Simulation summary

Calculations on Rb₃Bi₂Cl₆F₃ in #164 with r2SCAN+rVV10 yield a conventional cell volume of 378.4 Å³ and a number of formula units Z of 1.

Calculations on KMn₅Ge₃ in #123 with r²SCAN yield a cell volume V of 165.3 Å³ and a number of atoms in the cell of 9.

With BEEF-vdW, we obtain for Hf₃SnC₂ MAX phase a conventional cell volume (12 atoms) of 190.6 Å³.

Calculations on In₃Al₂P₃Sb₂ in #44 with r²SCAN yield a cell volume of 534.5 Å³ and a number of formula units Z of 2.

With r²SCAN, we obtain for RbAlP₂O₆Cl₂ in #164 a volume of the conventional unit cell (Z = 1) of 218.4 Å³ and a volume per atom of 18.20 Å³.

Calculations on 3C-silicon carbide with HSEsol yield a volume of the conventional unit cell of 81.44 Å³ and a number of formula units Z of 4.

With PBE, we obtain for RuCo₄Si₁₀ in #12 a conventional cell volume (Z = 2) of 395.8 Å³ and a volume per atom of 13.19 Å³.

With vdW-DF2, we obtain for C15 LuRh2 in Fd-3m a conventional cell volume of 449.5 Å³ and a number of formula units Z of 8.

Calculations on SnF2 in C2/c with HSE06+D3 yield a unit-cell volume (12 atoms) of 208.9 Å³.

Calculations on KMg₂AlSe₄ in #121 with r2SCAN+rVV10 yield a unit cell volume of 417.3 Å³, a number of atoms in the cell of 16 and a volume per atom of 26.08 Å³.

Calculations on LiB3O5 in P1 with r2SCAN+D4 yield a cell volume V (9 atoms) of 71.73 Å³.

With PBEsol, we obtain for Rb₂Na₃Br₅ in #12 a cell volume V of 637.6 Å³ and a number of formula units Z of 2.

With LDA, we obtain for BaRhIrAl₂ in #119 a unit cell volume of 196.8 Å³ and a number of atoms in the cell of 10.

Calculations on SnSi₂ in #74 with PBEsol yield a volume of the conventional unit cell (12 atoms) of 288.0 Å³.

With r²SCAN, we obtain for ordered Si₀.₅Ge₀.₅ in #186 a unit cell volume (8 atoms) of 170.3 Å³.

With PBEsol, we obtain for Ti₂RuSi₂ in #12 a unit-cell volume (Z = 2) of 144.6 Å³.

With MS2, we obtain for fluorite-type cobalt disilicide in #225 a cell volume V (Z = 4) of 151.9 Å³.

With r2SCAN+rVV10, we obtain for WSTe in #160 a cell volume (hexagonal axes) of 193.8 Å³, a number of atoms in the cell of 9 and a volume per atom of 21.53 Å³.

With LDA, we obtain for calcium hafnate in #148 a volume of the conventional unit cell (hexagonal axes, Z = 6) of 387.0 Å³.

Calculations on SrAu in #166 with r²SCAN yield a cell volume V (hexagonal axes) of 434.4 Å³, a number of formula units Z of 6 and a volume per atom of 36.20 Å³.

With r2SCAN+rVV10, we obtain for Tl₂PdBr₆ in #225 a conventional cell volume (36 atoms) of 1047 Å³.

Calculations on lithia in #225 with SevenNet-0 (machine-learned potential) yield a unit cell volume of 101.1 Å³ and a number of atoms in the cell of 12.

Calculations on beta-tungsten oxide (W₁₀O₂₉) with SCAN yield a cell volume V of 1074 Å³ and a number of atoms in the cell of 78.

Calculations on rock-salt RbBr in Fm-3m with r2SCAN+rVV10 yield a volume of the conventional unit cell of 321.0 Å³, a number of formula units Z of 4 and a volume per atom of 40.13 Å³.